First-principles data

Q: What does r²SCAN give for Ca2PtGe3 (P6/mmm)?
A: The isochoric heat capacity (50 K) is 52.2 J/(mol K), the isochoric heat capacity (100 K) is 102.6 J/(mol K), the isochoric heat capacity (200 K) is 134.4 J/(mol K), the isochoric heat capacity (298 K) is 142.2 J/(mol K), the isochoric heat capacity (600 K) is 147.6 J/(mol K) and the isochoric heat capacity (1000 K) is 148.8 J/(mol K).

Q: What does r2SCAN+rVV10 give for CuK3S2 (R-3c, rhombohedral)?
A: The isochoric heat capacity (50 K) is 60.0 J/(mol K), the isochoric heat capacity (100 K) is 106.2 J/(mol K), the isochoric heat capacity (200 K) is 133.8 J/(mol K), the isochoric heat capacity (298 K) is 141.6 J/(mol K), the isochoric heat capacity (600 K) is 147.6 J/(mol K) and the isochoric heat capacity (1000 K) is 148.8 J/(mol K).

Task: estimate the r2SCAN+U result for LaNiO3 (R-3c).
Answer: isochoric heat capacity (50 K) 16.5 J/(mol K), isochoric heat capacity (100 K) 45.0 J/(mol K), isochoric heat capacity (200 K) 85.5 J/(mol K), isochoric heat capacity (298 K) 103.0 J/(mol K), isochoric heat capacity (600 K) 118.5 J/(mol K) and isochoric heat capacity (1000 K) 122.5 J/(mol K)

Task: estimate the r2SCAN+rVV10 result for ZrSeS2 (P2_1/m, monoclinic).
Answer: isochoric heat capacity (50 K) 21.2 J/(mol K), isochoric heat capacity (100 K) 53.6 J/(mol K), isochoric heat capacity (200 K) 81.2 J/(mol K), isochoric heat capacity (298 K) 90.0 J/(mol K), isochoric heat capacity (600 K) 97.2 J/(mol K) and isochoric heat capacity (1000 K) 98.8 J/(mol K)